Computed values

Crystal & Space group & Theory & Result \\
\hline
Ni6RhPt5 & Immm, no. 71 & r²SCAN & ΔE_hull 7 meV/atom; cohesive energy (E_coh) 5.25 eV per atom; density of states at the Fermi level 1.06 per eV per atom; unrenormalised electronic heat capacity coefficient 30.0 mJ/(mol K²); volumetric mass density 15.21 g/cm³; E_form (SOC) -0.101 eV per atom \\
LaMgCo & Cmcm, no. 63 & r²SCAN & ΔE_hull 77 meV/atom; cohesive energy (E_coh) 3.48 eV per atom; density of states at the Fermi level 0.43 per eV per atom; unrenormalised electronic heat capacity coefficient 3.03 mJ/(mol K²); volumetric mass density 5.04 g/cm³ \\
BaMg6Cd2 & P4/mmm, no. 123 & r²SCAN & ΔE_hull 28 meV/atom; cohesive energy (E_coh) 1.74 eV per atom; density of states at the Fermi level 0.43 per eV per atom; unrenormalised electronic heat capacity coefficient 9.09 mJ/(mol K²); volumetric mass density 3.57 g/cm³ \\
MnBAsO & Pmc2_1, no. 26 & r²SCAN & ΔE_hull 428 meV/atom; cohesive energy (E_coh) 4.66 eV per atom; density of states at the Fermi level 0.13 per eV per atom; unrenormalised electronic heat capacity coefficient 1.20 mJ/(mol K²); volumetric mass density 4.40 g/cm³ \\
La3FeAl3Ge2 & P-62m, no. 189 & r²SCAN & ΔE_hull 66 meV/atom; cohesive energy (E_coh) 4.51 eV per atom; density of states at the Fermi level 0.18 per eV per atom; unrenormalised electronic heat capacity coefficient 3.78 mJ/(mol K²); volumetric mass density 5.73 g/cm³ \\
Y3Ni4B4C3 & I4/mmm & r²SCAN & ΔE_hull 1 meV/atom; cohesive energy (E_coh) 6.20 eV per atom; density of states at the Fermi level 0.29 per eV per atom; unrenormalised electronic heat capacity coefficient 9.5 mJ/(mol K²); volumetric mass density 6.01 g/cm³ \\
Mg3ZrPt4 & P4/mmm, no. 123 & r²SCAN & ΔE_hull 48 meV/atom; cohesive energy (E_coh) 5.13 eV per atom; density of states at the Fermi level 0.33 per eV per atom; unrenormalised electronic heat capacity coefficient 6.16 mJ/(mol K²); volumetric mass density 12.15 g/cm³; E_form (SOC) -0.904 eV per atom \\
Ca2Cu3Ga2 & C2/m, no. 12 & r²SCAN & ΔE_hull 61 meV/atom; cohesive energy (E_coh) 3.36 eV per atom; density of states at the Fermi level 0.39 per eV per atom; unrenormalised electronic heat capacity coefficient 6.37 mJ/(mol K²); volumetric mass density 5.14 g/cm³ \\
SrAg3Ga2 & C2/m & r²SCAN & ΔE_hull 61 meV/atom; cohesive energy (E_coh) 2.92 eV per atom; density of states at the Fermi level 0.42 per eV per atom; unrenormalised electronic heat capacity coefficient 6.00 mJ/(mol K²); volumetric mass density 7.12 g/cm³ \\
La5Ge2C2 & Pbam, no. 55 & r²SCAN & ΔE_hull 0.0 meV/atom; cohesive energy (E_coh) 5.39 eV per atom; density of states at the Fermi level 0.18 per eV per atom; unrenormalised electronic heat capacity coefficient 3.69 mJ/(mol K²); volumetric mass density 6.20 g/cm³ \\
YNi12 & I4/mmm & r²SCAN & ΔE_hull 46 meV/atom; cohesive energy (E_coh) 4.70 eV per atom; density of states at the Fermi level 1.47 per eV per atom; unrenormalised electronic heat capacity coefficient 45.1 mJ/(mol K²); volumetric mass density 8.56 g/cm³ \\
CaCoGa & P4/nmm, no. 129 & r²SCAN & ΔE_hull 75 meV/atom; cohesive energy (E_coh) 3.50 eV per atom; density of states at the Fermi level 0.47 per eV per atom; unrenormalised electronic heat capacity coefficient 3.30 mJ/(mol K²); volumetric mass density 4.64 g/cm³ \\